DFT results

crystal, case, functional, remark, result
amorphous Al3O3N, "F on O's site, mean over sites", HSE, this method missed its lab check in oxides; a learned potential made the glass; only 3 of 6 sites gave a value, "vertical defect level above Ev, charge state 0 to +1 1.85 eV; EC − Et, vertical transition 0 → +1 2.74 eV"
InGaZnO glass (atomic ratio In:Ga:Zn:O = 14.3:14.3:14.3:57.1), "ruthenium replacing indium, site average", HSE, this method missed its lab check; a learned potential made the glass; only 2 of 6 sites gave a value, "vertical defect level above Ev, charge state +2 to +3 -0.66 eV; EC − Et, vertical transition +2 → +3 3.35 eV"
a-O₆₆.₆₇Ti₃₃.₃₃, "Ti-site S, mean of the individual site values", HSE, this method missed its lab check; a learned potential made the glass; only 2 of 6 sites gave a value, "vertical defect level above Ev, charge state -1 to 0 1.35 eV; EC − Et, vertical transition -1 → 0 2.88 eV"
a-Al₂₈.₅₇Mg₁₄.₂₉O₅₇.₁₄, "holes trapped by the film itself, mean of the individual site values", HSE, this method missed its lab check; a learned potential made the glass; only 2 of 6 sites gave a value, "vertical defect level above Ev, charge state +2 to +1 5.33 eV; EC − Et, vertical transition +2 → +1 0.02 eV"
amorphous GeO2, "Ni on Ge's site, mean over sites", HSE, this method missed its lab check; a learned potential made the glass, "vertical defect level above Ev, charge state -2 to -1 3.04 eV; EC − Et, vertical transition -2 → -1 2.18 eV"
a-Ga₄₀O₆₀, "Ga-site Cd, mean of the individual site values", HSE, this method missed its lab check; a learned potential made the glass, "vertical defect level above Ev, charge state 0 to -1 2.82 eV; EC − Et, vertical transition 0 → -1 0.93 eV; vertical defect level above Ev, charge state -1 to 0 0.24 eV; EC − Et, vertical transition -1 → 0 3.52 eV"
amorphous HfAl2O5, "Ce on Hf's site, mean over sites", HSE, this method missed its lab check; a learned potential made the glass, "vertical defect level above Ev, charge state +1 to 0 2.14 eV; EC − Et, vertical transition +1 → 0 3.58 eV; vertical defect level above Ev, charge state 0 to -1 4.48 eV; EC − Et, vertical transition 0 → -1 1.25 eV; vertical defect level above Ev, charge state -1 to 0 1.85 eV; EC − Et, vertical transition -1 → 0 3.88 eV"
amorphous Na2Si2O5, "Ce on Si's site, mean over sites", HSE, this method missed its lab check; a learned potential made the glass; HSE06 spreads holes too much in silica; only 3 of 6 sites gave a value, "vertical defect level above Ev, charge state +1 to 0 2.30 eV; EC − Et, vertical transition +1 → 0 2.91 eV"